Simulation summary

monoclinic O2Zr, Ca substituting for Zr next to Y substituting for Zr
functional: DFT-HSE06
remark: the host may rearrange around Ca_Zr–Y_Zr(-1)
metastable E(−/2−) - E_VBM: 2.12 eV
metastable E_CBM - E(−/2−): 3.09 eV

hexagonal La2O3, Al substituting for La next to a vacant La site
functional: DFT-r2SCAN
remark: the host may rearrange around Al_La–v_La(-1); Al_La–v_La can rearrange into a lower defect
metastable E(−/2−) - E_VBM: 0.96 eV